Computed values

At the r²SCAN level, monoclinic AlPt2Ca2 [C2/c, monoclinic] shows a net moment of 0.00 μB/formula unit. At the r²SCAN level, BaMg2Bi2 [P-3m1] shows a net moment of 0.00 μB/formula unit. According to r²SCAN, α-ZrSb2 has a net moment of 0.00 μB/formula unit. According to r²SCAN, orthorhombic MgLiGe [Pmmn, orthorhombic] has a net moment of 0.00 μB/formula unit. According to r2SCAN+U, triclinic RhCu2Ba2F12 [P-1, triclinic] has a net moment of 0.00 μB/formula unit. According to r²SCAN, triclinic WTiO5 [P-1, triclinic] has a net moment of 0.00 μB/formula unit. According to HSE, Na7Lu8AgS16 [R-3m] has a net moment of 0.00 μB/formula unit. According to r2SCAN+U+rVV10, rhombohedral NiBr2 [R-3m, rhombohedral] has a net moment of 0.00 μB/formula unit. At the GGA-PBE level, orthorhombic NiAsP [Pmn2_1, orthorhombic] shows a net moment of 0.00 μB/formula unit. According to rVV10, monoclinic Pb2VI6 [C2/m, monoclinic] (remark: another spin order may be lower) has a net moment of 3.00 μB/formula unit. According to r2SCAN+rVV10, Na3MgSbS [P4/nmm] has a net moment of 0.00 μB/formula unit. According to r²SCAN, SiB2S3 [R-3m] (remark: the magnetic order is undecided) has a net moment of 0.30 μB/formula unit. At the r2SCAN+U level, triclinic V2HfCeO6 [P1, triclinic] shows a net moment of 0.00 μB/formula unit. At the r²SCAN level, orthorhombic VZn2N3 [Cmc2_1, orthorhombic] shows a net moment of 0.00 μB/formula unit. According to GGA-PBEsol, tetragonal Mn2TaHf [P4/mmm, tetragonal] (remark: doubtful: it relaxed to a cell whose proportions differ from the given one's by over 8%) has a net moment of 0.35 μB/formula unit. At the r²SCAN level, orthorhombic Pt5RuNi6 [Pmmm, orthorhombic] shows a net moment of 8.58 μB/formula unit.